Compound	Symmetry	Theory	Electron self-trapping energy [eV]	Depth of the self-trapped electron's level [eV]	Depth of the level of an electron self-trapped on Nb [eV]
Na3NbO4 (sodium niobium oxide)	P2/c	r²SCAN	0.82	2.00	2.00